Simulation summary

Al$_{4}$Ag$_{5}$ (P$\bar{1}$, no. 2) was studied in r2SCAN, where its mean Bader basin volume (Ag) equals 19.1 Å³ and its mean Bader basin volume (Al) equals 13.1 Å³.

Within r2SCAN, Ga$_{2}$NiMgLa (Imm2, no. 44) is found to have a mean Bader basin volume (La) of 23.1 Å³, a mean Bader basin volume (Mg) of 6.8 Å³, a mean Bader basin volume (Ni) of 22.0 Å³ and a mean Bader basin volume (Ga) of 23.5 Å³.

Within r2SCAN, Ga$_{2}$Pd$_{9}$Sc (P4/mmm, no. 123) is found to have a mean Bader basin volume (Sc) of 9.8 Å³, a mean Bader basin volume (Pd) of 16.2 Å³ and a mean Bader basin volume (Ga) of 12.0 Å³.

Within r2SCAN+rVV10, Pd$_{2}$IrSr$_{8}$ (C2/m, no. 12) is found to have a mean Bader basin volume (Sr) of 38.0 Å³, a mean Bader basin volume (Ir) of 55.0 Å³ and a mean Bader basin volume (Pd) of 48.5 Å³.